With GGA-PBEsol, we obtain for Sb (space group Pm-3m) a cell volume (1 atom) of 28.57 Å³.
With LDA, we obtain for Cu2Ni (space group Fm-3m) a conventional cell volume (Z = 4) of 150.4 Å³.
With HSE, we obtain for Ga7Sb5As2 (space group R3m) a unit cell volume (hexagonal axes, Z = 3) of 1142 Å³.
Calculations on MoGa (space group P213) with r²SCAN yield a unit cell volume of 123.4 Å³ and a number of atoms in the cell of 8.